Calculated properties

r²SCAN predicts that TaSi$_{3}$C$_{4}$ (P3m1) has a cell volume (Z = 2) of 180.3 Å³.
LDA gives CaMgS2 (P4/mmm) a unit cell volume (Z = 1) of 77.96 Å³.
r²SCAN predicts that wurtzite-derived zinc silicon nitride has a cell volume (Z = 4) of 164.5 Å³ and a volume per atom of 10.28 Å³.
r²SCAN predicts that TiZn$_{2}$Sb (P4/mmm) has a conventional cell volume of 68.20 Å³ and a number of formula units Z of 1.
PBEsol predicts that HfVO$_{4}$ (I4$_{1}$md) has a volume of the unit cell of 265.0 Å³ and a number of formula units Z of 4.
r²SCAN+U predicts that pyroxene CaNiGe$_{2}$O$_{6}$ has a unit cell volume of 471.2 Å³ and a number of atoms in the cell of 40.
HSE06 gives Mg2Y3Sc (P4/mmm) a unit-cell volume of 170.8 Å³ and a number of atoms in the cell of 6.
r²SCAN predicts that Rb$_{3}$CrN$_{3}$ (Cmcm) has a unit cell volume of 595.3 Å³, a number of atoms in the cell of 28 and a volume per atom of 21.26 Å³.
SevenNet-0 (machine-learned potential) gives NbSiC$_{2}$ (P3m1) a unit cell volume of 98.52 Å³ and a number of formula units Z of 2.
r²SCAN+rVV10 gives Rb$_{2}$MgGeBr$_{6}$ (Pc) a conventional cell volume (Z = 2) of 624.8 Å³ and a volume per atom of 31.24 Å³.
r²SCAN predicts that Th$_{5}$SiS$_{4}$ (Immm) has a cell volume of 486.4 Å³, a number of atoms in the cell of 20 and a volume per atom of 24.32 Å³.
rev-vdW-DF2 predicts that AlCl₃ (aluminium chloride) (R3̄, rhombohedral) has a volume of the unit cell (hexagonal axes) of 534.4 Å³, a number of formula units Z of 6 and a volume per atom of 22.27 Å³.
MACE-MPA-0 (machine-learned potential) predicts that Sc$_{2}$GaAl (Fm$\bar{3}$m) has a unit-cell volume of 310.3 Å³ and a number of formula units Z of 4.
r²SCAN+U+rVV10 predicts that KMgFe$_{2}$Cl$_{8}$ (C2/m) has a volume of the conventional unit cell (24 atoms) of 626.4 Å³ and a volume per atom of 26.10 Å³.
vdW-DF3-opt2 predicts that Ru2Si3 (Pbcn) has a volume of the unit cell of 553.6 Å³, a number of formula units Z of 8 and a volume per atom of 13.84 Å³.
HSE06 gives La$_{2}$Sb (P4/nmm) a volume of the unit cell of 199.7 Å³, a number of formula units Z of 2 and a volume per atom of 33.29 Å³.
PBE gives Y2Ir3PtGa4 (P-4m2) a unit-cell volume (10 atoms) of 183.5 Å³.
PBEsol predicts that chalcopyrite CuGaSe2 (I-42d) has a cell volume V of 343.5 Å³ and a number of atoms in the cell of 16.
r²SCAN predicts that stannite Cu$_{2}$HgGeS$_{4}$ (I$\bar{4}$2m) has a unit cell volume of 318.2 Å³ and a number of formula units Z of 2.
r²SCAN predicts that CF-type monocalcium aluminate has a unit-cell volume (28 atoms) of 263.5 Å³ and a volume per atom of 9.410 Å³.
r²SCAN+rVV10 gives Pb2SiSe4 (Pnma) a unit cell volume (Z = 4) of 778.4 Å³ and a volume per atom of 27.80 Å³.
r²SCAN gives GaZrO4 (P21/c) a unit cell volume of 289.7 Å³ and a number of atoms in the cell of 24.
r²SCAN+rVV10 gives Sb$_{5}$Se$_{5}$S$_{2}$ (C2/m) a unit cell volume of 648.5 Å³, a number of formula units Z of 2 and a volume per atom of 27.02 Å³.
r²SCAN gives CuMnFeO$_{4}$ (Imma) a unit cell volume (28 atoms) of 296.5 Å³.
r²SCAN predicts that MgZrAg (P4/nmm) has a volume of the unit cell (6 atoms) of 122.5 Å³.
r²SCAN+rVV10 gives Cs₂RbK₃Br₆ (C2/m) a cell volume (Z = 2) of 951.1 Å³.
PBEsol gives CsRbLi$_{2}$Hg$_{2}$Te$_{4}$ (Cmm2) a unit cell volume of 682.5 Å³ and a number of formula units Z of 2.
PET-OMat-S (machine-learned potential) gives LaYNi$_{4}$In$_{2}$ (P$\bar{6}$m2) a cell volume V (Z = 1) of 150.6 Å³ and a volume per atom of 18.82 Å³.
rSCAN gives V6RhGa (Pm-3) a conventional cell volume (Z = 1) of 106.8 Å³.
PBEsol gives In$_{4}$GaSb$_{5}$ (R3m) a cell volume (hexagonal axes, 30 atoms) of 1003 Å³ and a volume per atom of 33.42 Å³.
PET-OMAD-S (machine-learned potential) predicts that BiIn$_{3}$S$_{6}$ (P2$_{1}$/m) has a unit-cell volume of 458.5 Å³, a number of atoms in the cell of 20 and a volume per atom of 22.92 Å³.
PBEsol gives In$_{5}$Ga$_{3}$Te$_{8}$ (C2) a conventional cell volume of 939.1 Å³, a number of formula units Z of 2 and a volume per atom of 29.35 Å³.